Computed values

PBEsol predicts that a thin (11-20)-oriented layer of Br1 Cu1 O2 (slab thickness of about 9 Å, indexed in the ordered cell, Cu atoms nearest the surface replaced with Co) has a work function of 5.7 eV.

r2SCAN+rVV10 with HSE06 band edges gives a vacancy on the Sb sublattice in ordered In<sub>0.5</sub>Al<sub>0.5</sub>Sb [I-42d] (remark: further charges may be stable) a zero phonon line (electron capture at charge +1) of 0.68 eV, a relaxation energy (electron capture at charge +1) of 0.24 eV, a mean phonon energy (electron capture at charge +1) of 13 meV, a lower bound on the Huang Rhys factor (electron capture at charge +1) of 18.8, a classical barrier to nonradiative capture (electron capture at charge +1) of 0.20 eV and an emission peak if radiative (electron capture at charge +1) of 0.44 eV.

r²SCAN gives the (011) surface of Ge5 La1 [Immm] (outermost layer Ge, subsurface La) a work function of 4.1 eV.

r2SCAN+D3(BJ)-ATM gives Au1 In1 [I4<sub>1</sub>/amd] a density of states within about 0.2 eV of the Fermi level of 0.366 states/eV per atom and a mean Fermi velocity of 11.25 10⁵ m/s.

r2SCAN with HSE06's shift predicts that amorphous Ge<sub>0.31</sub>As<sub>0.38</sub>Se<sub>0.31</sub> (remark: a learned potential made the glass) has a refractive index at 1550 nm of 3.808.

r²SCAN predicts that the (100) surface of Cu1 Pd3 Sc4 [P4/mmm] (outermost layer Pd<sub>3</sub>Cu, subsurface 4 Sc) has a work function of 4.4 eV.

r2SCAN+D4 predicts that Cu1 In1 S4 Si1 [I-4] (-0.5% biaxial strain parallel to (001)) (remark: without LO-TO splitting) has a top optical phonon of 524 cm-1.

r²SCAN gives N3 W1 Y1 [C2/c] a rms displacement along one axis at 298 K (Y) of 0.077 Å, a rms displacement along one axis at 298 K (W) of 0.065 Å and a rms displacement along one axis at 298 K (N) of 0.089 Å.

r2SCAN+U gives O10 P2 Ti2 V1 [P2<sub>1</sub>/c] a bulk modulus of 109 GPa.

HSE06 gives HgBeTe2 [Cm] a theoretical band gap of 1.6 eV.

r2SCAN+D3 gives I2 Sb2 V1 [P-3m1] a density of 5.36 g/cm³ and an energy above competing phases of 35 meV/atom.

r2SCAN+rVV10 with HSE06 band edges gives a vacancy on the S sublattice in ordered SiSe<sub>1.5</sub>S<sub>0.5</sub> [Cm] a zero phonon line (hole capture at charge -1) of 2.66 eV, a relaxation energy (hole capture at charge -1) of 0.51 eV, a mean phonon energy (hole capture at charge -1) of 24 meV, a lower bound on the Huang Rhys factor (hole capture at charge -1) of 21.3, a classical barrier to nonradiative capture (hole capture at charge -1) of 2.26 eV and an emission peak if radiative (hole capture at charge -1) of 2.15 eV.